DFT results

With r2SCAN, we obtain for MAB phase Mn2AlB2 a cell volume V of 96.00 Å³ and a number of atoms in the cell of 10.

With PET-MAD-S 1.6 (machine-learned potential), we obtain for VP (Fm-3m) a cell volume V of 111.6 Å³ and a number of atoms in the cell of 8.